Calculated properties

monoclinic Mn2ThBa2Sb4 in C2/m by r2SCAN → ΔEf -1.0 eV atom⁻¹
rhombohedral CaBa2B6O12 in R-3 by r2SCAN+rVV10 → ΔEf -3.0 eV atom⁻¹
cubic PbIn3Au2 in Pn-3m by r2SCAN → ΔEf -0.2 eV atom⁻¹
monoclinic AlCu2Ni in P2/m by PBEsol → ΔEf -0.3 eV atom⁻¹
orthorhombic Ag2Mg4Li2Si3 in Immm by r2SCAN → ΔEf -0.1 eV atom⁻¹
orthorhombic LuHS2 in Cmc21 by rev-vdW-DF2 → ΔEf -1.3 eV atom⁻¹
tetragonal NbZr2H2 in I4/mmm by r2SCAN → ΔEf -0.2 eV atom⁻¹
orthorhombic Fe2HfSi2 in Pbcm, without spin polarization by PBE → ΔEf -0.6 eV atom⁻¹
rhombohedral K4Po2Te in R-3m by r2SCAN+rVV10 → ΔEf -1.0 eV atom⁻¹
orthorhombic Au2BaSe2 in Pnma by r2SCAN+rVV10 → ΔEf -1.0 eV atom⁻¹
CsCd(NO2)3 in R3 by r2SCAN → ΔEf -0.7 eV atom⁻¹
monoclinic Li3NaRbBr5 in P21 by r2SCAN → ΔEf -1.8 eV atom⁻¹